| compound | space group | method | result |
|---|---|---|---|
| Ba3SiBr2 | Immm | r2SCAN+rVV10 | Ba-5d N(EF) per eV per Ba atom 0.085; Si-3p N(EF) per eV per Si atom 0.33; Br-4p N(EF) per eV per Br atom 0.002 |
| Mg4Pd2Sn3 | C2/m | r²SCAN | stiffness coefficient c44 29.3 GPa; stiffness coefficient c55 25.0 GPa; stiffness coefficient c66 27.3 GPa; stiffness coefficient c15 0.3 GPa; stiffness coefficient c25 -1.5 GPa; stiffness coefficient c35 -3.6 GPa |
| Ga4V2O9 | P-3c1 | r2SCAN+U | mean atomic volume 9.9 A^3/atom |
| Hf-Rh-Ni compound HfRh2Ni | P4/mmm | HSE | near-Fermi-level density of states (DOS, window half-width ≈ 0.2 eV) 0.676 states/eV per atom; mean carrier speed at the Fermi energy 4.352 10⁵ m/s; arithmetic mean of the Voigt and Reuss shear moduli 114.7 GPa; E_Hill 294.1 GPa; elastic constant C11 337.3 GPa; elastic constant C12 161.8 GPa |